compound & space group & method & electron effective mass along a direction 14° from [1$\bar{1}$1] [m_e] & electron effective mass along a direction 16° from [110] [m_e] & electron effective mass along a direction 14° from [011] [m_e] \\
\hline
ErMoO4Br & P-1 & r²SCAN & 1.6 & 2.1 & 2.4 \\